Simulation summary

La3Ge3Si (space group Imm2, #44) was studied in DFT (r2SCAN), where its interband imaginary permittivity ε″ at 3 eV equals 17 and its interband imaginary permittivity ε″ at 5 eV equals 8.6.
Within optB88-vdW, AuAg4Sn intermetallic (space group Pm, #6) is found to have a volume per atom of 19.1 Å3/atom.